With DFT-r2SCAN, we obtain for Mg₄In₄Sn (Cm) a volume of the conventional unit cell of 424.5 Å³, a number of formula units Z of 2 and a volume per atom of 23.59 Å³. With MS1, we obtain for MgSi₂ (R3̄m) a conventional cell volume (hexagonal axes) of 173.2 Å³ and a number of formula units Z of 3. Calculations on NiGaAs (F-43m) with DFT-r2SCAN yield a volume of the conventional unit cell of 183.4 Å³, a number of atoms in the cell of 12 and a volume per atom of 15.28 Å³. Calculations on ZnGeO₃ (zinc metagermanate) (R32) with DFT-HSE06 yield a volume of the conventional unit cell (hexagonal axes, 30 atoms) of 293.1 Å³ and a volume per atom of 9.770 Å³. With DFT-r2SCAN, we obtain for NdGeTaO₆ (P312) a cell volume (9 atoms) of 116.1 Å³. Calculations on K₂Pt₅Br₁₂ (P1̄) with r2SCAN+rVV10 yield a cell volume V of 539.4 Å³, a number of atoms in the cell of 19 and a volume per atom of 28.39 Å³. Calculations on K₂CN₂ (dipotassium cyanamide) (C2/m) with DFT-r2SCAN yield a cell volume (Z = 2) of 179.1 Å³. Calculations on ordered Sn₀.₂Ge₀.₈ (R3m) with DFT-PBEsol yield a volume of the conventional unit cell (hexagonal axes) of 755.0 Å³ and a number of atoms in the cell of 30.